Q: What does r2SCAN give for KOsSbO$_{6}$ [Imma] (remark: the magnetic order is undecided)?
A: The net magnetic moment μ is 0.0 μB per atom.

Task: estimate the r2SCAN result for Lu$_{2}$Ni$_{3}$B$_{6}$ [Cmmm].
Answer: theoretical energy gap 0.0 eV

Q: What does r2SCAN give for Ta$_{2}$WH$_{2}$ [Imm2]?
A: The theoretical energy gap is 0.0 eV.

Q: What does r2SCAN give for BiIn$_{3}$O$_{6}$ [R3]?
A: The net magnetic moment μ is 0.0 μB per atom.